Formula; Symmetry; Case; Functional; Result
Y3(SeO3)4F; P63; at 300 K; r2SCAN; "third-order force as a percentage of the second-order force for classical thermal displacements 15; Γ_4ph as a percentage of Γ_total for heat-carrying phonons 25; 100 × κ_C/(κ_P + κ_C) 39"
trigonal ThNaKF6; #147; T/K = 300; r2SCAN; "third-order force as a percentage of the second-order force for classical thermal displacements 20; Γ_4ph as a percentage of Γ_total for heat-carrying phonons 12; 100 × κ_C/(κ_P + κ_C) 31"
tetragonal CuPdAsO; #129; T/K = 300; r2SCAN; "third-order force as a percentage of the second-order force for classical thermal displacements 24; Γ_4ph as a percentage of Γ_total for heat-carrying phonons 17; 100 × κ_C/(κ_P + κ_C) 5"
rhombohedral CaPdC2O6; #148; T/K = 600; r2SCAN; "third-order force as a percentage of the second-order force for classical thermal displacements 20; Γ_4ph as a percentage of Γ_total for heat-carrying phonons 26; 100 × κ_C/(κ_P + κ_C) 17"
orthorhombic GaScMgO4; #74; T/K = 300; r2SCAN; "third-order force as a percentage of the second-order force for classical thermal displacements 17; Γ_4ph as a percentage of Γ_total for heat-carrying phonons 3; 100 × κ_C/(κ_P + κ_C) 2"
GeAsTe; Pnna; at 300 K; r2SCAN+rVV10; "third-order force as a percentage of the second-order force for classical thermal displacements 17; Γ_4ph as a percentage of Γ_total for heat-carrying phonons 11; 100 × κ_C/(κ_P + κ_C) 3"
orthorhombic Cu2CaO3; #59; T/K = 300; r2SCAN; "third-order force as a percentage of the second-order force for classical thermal displacements 20; Γ_4ph as a percentage of Γ_total for heat-carrying phonons 7; 100 × κ_C/(κ_P + κ_C) 4"
orthorhombic rubidium vanadyl phosphate (RbVO(PO4)); #19; T/K = 600; r2SCAN+U; third-order force as a percentage of the second-order force for classical thermal displacements 20
monoclinic RhSbO4; #14; T/K = 600; r2SCAN; "third-order force as a percentage of the second-order force for classical thermal displacements 18; Γ_4ph as a percentage of Γ_total for heat-carrying phonons 31; 100 × κ_C/(κ_P + κ_C) 6"
rhombohedral ZrLa2CaO6; #146; T/K = 600; r2SCAN; "third-order force as a percentage of the second-order force for classical thermal displacements 21; Γ_4ph as a percentage of Γ_total for heat-carrying phonons 8; 100 × κ_C/(κ_P + κ_C) 21"
rhombohedral NbCu3TeSe3; #160; T/K = 300; r2SCAN; "third-order force as a percentage of the second-order force for classical thermal displacements 20; Γ_4ph as a percentage of Γ_total for heat-carrying phonons 9; 100 × κ_C/(κ_P + κ_C) 1"
ScCrS3; R-3; at 300 K; r2SCAN; "third-order force as a percentage of the second-order force for classical thermal displacements 17; Γ_4ph as a percentage of Γ_total for heat-carrying phonons 4; 100 × κ_C/(κ_P + κ_C) 2"
monoclinic ZnSr2SbP; #11; T/K = 600; r2SCAN+rVV10; "third-order force as a percentage of the second-order force for classical thermal displacements 29; Γ_4ph as a percentage of Γ_total for heat-carrying phonons 18; 100 × κ_C/(κ_P + κ_C) 13"
rhombohedral CrMn3S6; #148; T/K = 300; r2SCAN; "third-order force as a percentage of the second-order force for classical thermal displacements 21; Γ_4ph as a percentage of Γ_total for heat-carrying phonons 4; 100 × κ_C/(κ_P + κ_C) 13"
cubic CrSbTe; #198; T/K = 600; r2SCAN; "third-order force as a percentage of the second-order force for classical thermal displacements 24; Γ_4ph as a percentage of Γ_total for heat-carrying phonons 13; 100 × κ_C/(κ_P + κ_C) 2"
orthorhombic IrSbS; #29; T/K = 600; r2SCAN; "third-order force as a percentage of the second-order force for classical thermal displacements 16; Γ_4ph as a percentage of Γ_total for heat-carrying phonons 6; 100 × κ_C/(κ_P + κ_C) 1"
trigonal AlSiCN; #156; T/K = 300; r2SCAN; "third-order force as a percentage of the second-order force for classical thermal displacements 11; Γ_4ph as a percentage of Γ_total for heat-carrying phonons 2; 100 × κ_C/(κ_P + κ_C) 0.00"
wurtz-stannite MgCu2SiS4; -; T/K = 300; r2SCAN; "third-order force as a percentage of the second-order force for classical thermal displacements 20; Γ_4ph as a percentage of Γ_total for heat-carrying phonons 13; 100 × κ_C/(κ_P + κ_C) 4"
monoclinic strontium sulphite (SrSO3); #11; T/K = 600; r2SCAN; third-order force as a percentage of the second-order force for classical thermal displacements 20
24R-SiC; R3m; at 600 K; r2SCAN; "third-order force as a percentage of the second-order force for classical thermal displacements 15; Γ_4ph as a percentage of Γ_total for heat-carrying phonons 3; 100 × κ_C/(κ_P + κ_C) 1"
hexagonal AlMgY3S7; #173; T/K = 600; r2SCAN; "third-order force as a percentage of the second-order force for classical thermal displacements 24; Γ_4ph as a percentage of Γ_total for heat-carrying phonons 9; 100 × κ_C/(κ_P + κ_C) 31"
tetragonal aluminium antimonide (AlSb); #136; T/K = 600; r2SCAN+rVV10; "third-order force as a percentage of the second-order force for classical thermal displacements 26; Γ_4ph as a percentage of Γ_total for heat-carrying phonons 24; 100 × κ_C/(κ_P + κ_C) 1"
WMo3Te2Se6; P-6m2; at 600 K; r2SCAN+rVV10; "third-order force as a percentage of the second-order force for classical thermal displacements 18; Γ_4ph as a percentage of Γ_total for heat-carrying phonons 4; 100 × κ_C/(κ_P + κ_C) 0.00"
half-Heusler NiScSb; -; T/K = 600; r2SCAN; "third-order force as a percentage of the second-order force for classical thermal displacements 20; Γ_4ph as a percentage of Γ_total for heat-carrying phonons 8; 100 × κ_C/(κ_P + κ_C) 1"